{"compound": "MnSn2TaO8", "space_group": "Immm", "method": "HSE06", "remark": "doubtful: it includes the strain energy of another functional's geometry", "energy relative to the Cmmm order [meV/atom]": 9.202}